DFT results

Compound  Symmetry  Method  Width of the photon-energy range with hyperbolic dispersion [eV]  Mean imaginary dielectric constant ε₂ due to interband transitions at wavelengths of 800 to 2500 nm
orthorhombic PdPt$_{14}$Sb  Cmmm, #65  DFT (r2SCAN)  0.00  51